| Formula | Symmetry | Case | Functional | Remark | Result |
|---|---|---|---|---|---|
| ordered Cd₀.₇₅Zn₀.₂₅Te | No. 38 | - | DFT-r2SCAN | - | a-axis length 4.550 Å; b 9.121 Å; c 12.92 Å; density ρ 5.656 g/cm3; average nearest-neighbour interatomic distance 2.747 Å; mean bond length at the Cd site for 4-fold coordination 2.826 Å |
| Y₂Au₂In | No. 127 | - | DFT-r2SCAN | - | L* 75; CIE 1976 a* coordinate 11; CIE 1976 b* coordinate 1; CIELAB chroma C* 11 |
| LiCuVO₄ | No. 74 | at 300 kelvin | DFT-r2SCAN | - | v_median of heat carriers along the axis of largest κ 2.9 km/s; τ_median of heat carriers along the axis of largest κ 3.4 ps |
| CrPSe | No. 198 | - | DFT-r2SCAN | - | magnetization M 1.0 μB/atom |
| K₃PmSb₂Te₆ | No. 12 | - | r²SCAN+rVV10 shifted to the HSE06 gap | - | long-wavelength index of refraction 3.17; optical permittivity ε_opt 10.0; optical constant n at 589 nm 4.89; Δn(λ → ∞) 0.453; birefringence at 589 nm 2.131; photon energy at which the direct absorption coefficient reaches 1 μm⁻¹ 2.13 eV |
| BaBi₂O₄ | No. 12 | positive charge carriers (holes) | HSE06 + spin-orbit coupling | - | thermoelectric power at 900 K and a carrier density of 1e+18 cm⁻³ 783 μV/K; thermoelectric power at 900 K and a carrier density of 1e+19 cm⁻³ 584 μV/K; thermoelectric power at 900 K and a carrier density of 1e+20 cm⁻³ 386 μV/K; thermoelectric power at 900 K and a carrier density of 1e+21 cm⁻³ 185 μV/K |
| Zr₂FeIr₂CuAl₂ | No. 115 | - | DFT-r2SCAN | - | main component Vzz of the EFG tensor at Zr 0.95 ×10²¹ V/m²; (Vxx − Vyy)/Vzz at the Zr site 0.65; Zr quadrupolar coupling magnitude 4.04 MHz; highest nuclear quadrupole resonance frequency of zirconium 1.13 MHz; main component Vzz of the EFG tensor at Fe -0.94 ×10²¹ V/m²; (Vxx − Vyy)/Vzz at the Fe site 0.00 |
| Cs₂RbAgCl₅ | No. 36 | - | r²SCAN+rVV10 | - | N(EF) 0.35 per eV per atom |
| Sc₃PS₃ | No. 221 | - | DFT-HSE06 | - | computed minimum direct band gap 0.48 eV |
| Ba₂P₂S₆ | No. 14 | arsenic incorporated on the sulfur sublattice (As(S)), 4e position (0.31, 0.53, 0.25), grown under conditions most conducive to this defect | r²SCAN+rVV10 with HSE06 band edges | - | defect formation energy at mid-gap 1.17 eV |
| Ba₂ZnNbO₆ | No. 225 | - | DFT-r2SCAN | metallic, and in good metals electrons carry most of the heat | K/G 2.25; compressional wave velocity 5.57 km/s; transverse speed of sound 2.94 km/s; average sound speed v_avg 3.29 km/s; Debye temperature (ΘD) 410 K; minimum lattice contribution to the thermal conductivity 1.1 W/m-K |
| Ca₃NbN₃ | No. 63 | - | DFT-r2SCAN | - | √⟨u²⟩ per Cartesian component for Ca at 0 K 0.049 Å; √⟨u²⟩ per Cartesian component for Nb at 0 K 0.034 Å; √⟨u²⟩ per Cartesian component for N at 0 K 0.062 Å |
| C₁₅H₁₉AuClN₃O | No. 4 | - | r²SCAN+rVV10 | - | average Bader charge of N -0.99 e; average Bader charge of H 0.05 e; average Bader charge of Au 0.24 e; average Bader charge of C 0.23 e; average Bader charge of O -1.19 e; average Bader charge of Cl -0.58 e |
| Rb2KIrO6 | Fm-3m | - | DFT-r2SCAN | - | mean Bader atomic volume of rubidium 25.7 Å³; mean Bader atomic volume of potassium 17.5 Å³; mean Bader atomic volume of iridium 9.1 Å³; mean Bader atomic volume of oxygen 15.8 Å³ |
| ordered HfS₀.₅Se₁.₅ | No. 164 | - | rVV10 | - | lowest zone-center optical phonon frequency (negative if imaginary) 51.84 1/cm |
| SrTeO₃·H₂O | No. 14 | - | r²SCAN+rVV10 | - | phonon free energy Fph(50 K) 121 meV per atom; phonon free energy Fph(100 K) 119 meV per atom; phonon free energy Fph(200 K) 108 meV per atom; phonon free energy Fph(298 K) 90 meV per atom; phonon free energy Fph(600 K) 5 meV per atom; phonon free energy Fph(1000 K) -157 meV per atom |
| Ta₁₄WRu | No. 65 | - | DFT-r2SCAN | - | modulus of elasticity in shear 72.0 GPa; Young's modulus 194 GPa; ν 0.35; density ρ 16.7 g/cm3; bulk modulus 216 GPa; universal elastic anisotropy (AU) 0.04 |
| Ba₂SiS₄ | No. 14 | - | r²SCAN+rVV10 shifted to the HSE06 gap | - | photon energy at which the direct absorption coefficient reaches 1 μm⁻¹ 4.17 eV; computed blueshift of the absorption onset from the bandgap 0.14 eV; photon energy at which the direct absorption coefficient reaches 10 μm⁻¹ 4.61 eV; coefficient of direct absorption for 589 nm light 0.00 per μm; ideal solar cell efficiency for a 0.5 μm thick absorber with direct absorption only 0.0 % |
| YCoSi | No. 139 | - | DFT-r2SCAN | - | critical temperature for antiferromagnetic order 238 K; magnetic transition temperature (MFA) 358 K; ΘCW 348 K |
| Co₂Pt₇ | No. 69 | - | DFT-r2SCAN | - | distance between the nearest cobalt and platinum atoms 2.64 Å; closest Pt–Pt contact distance 2.69 Å |
| BaAs2F8 | C2/m | electrons | HSE06 + spin-orbit coupling | - | highest power factor normalised by the relaxation time at 300 K 12 ×10¹⁰ W/(m K² s); highest power factor normalised by the relaxation time at 600 K 23 ×10¹⁰ W/(m K² s); highest power factor normalised by the relaxation time at 900 K 31 ×10¹⁰ W/(m K² s) |
| LaBiIn2Se4 | P2/m | - | r²SCAN+rVV10 | - | bulk modulus 39.0 GPa |
| La3Ni2Cu3 | P-62m | - | DFT-r2SCAN | - | modulus of elasticity in shear 16 GPa; Young's modulus 44 GPa |
| Bi₃TcO₇ | No. 4 | - | DFT-r2SCAN | - | saturation magnetisation μ_0M_s 0.15 T; spin polarization at EF 100 % |
| TiVAl2 | I4/mmm | - | DFT-PBEsol | - | cell volume per atom 15 A^3/atom |
| Ibam Ti6Ge5(110) on P63/mmc NiAs(10-10) | - | - | r²SCAN+rVV10 | - | ideal work of separation 2.38 J/m²; shortest interatomic distance across the interface 2.33 Å; contact potential difference Φ(Ti₆Ge₅) − Φ(NiAs) -0.40 eV |
| TaIrNiZn | No. 119 | - | DFT-HSE06 | - | computed electronic band gap 0.0 eV |
| Hf2N2S | P63/mmc | at 600 K | DFT-r2SCAN | - | cubic-to-harmonic force ratio in percent at classical thermal displacements 18; four-phonon share of heat-carrying phonon scattering in per cent 7; coherences' conductivity κC as a percentage of total lattice thermal conductivity 2 |
| chalcopyrite CuInSe₂ | - | (Cu_In + In_Cu) defect complex, charge: 0 | DFT-r2SCAN | - | defect formation energy E_form of a closely spaced antisite pair 0.78 eV |
| ZrTi3Zn4 | P4/mmm | - | DFT-r2SCAN | metallic, and in good metals electrons carry most of the heat | K/G 2.11; compressional wave velocity 5.39 km/s; transverse speed of sound 2.91 km/s; average sound speed v_avg 3.24 km/s; Debye temperature (ΘD) 383 K; minimum lattice contribution to the thermal conductivity 0.98 W/m-K |
| La2HfO5 | C2/c | - | DFT-r2SCAN | - | root-mean-square displacement of oxygen atoms along a at 298 K 0.092 Å; rms displacement u_rms of O along [010] at T = 298 K 0.087 Å; rms displacement of O along c at 298 K 0.086 Å |
| InSbO4 | P21/c | N on O's site, site 4e at 0.36 0.71 0.67, in the growth that favours it most | r²SCAN with HSE06 band edges | further charges may be stable | defect formation energy at mid-gap 3.27 eV |